First-principles data

Q: What does r2SCAN+rVV10 give for La₆SiSe₃S₂ in C2/m?
A: The heat of formation is -2.12 eV atom⁻¹.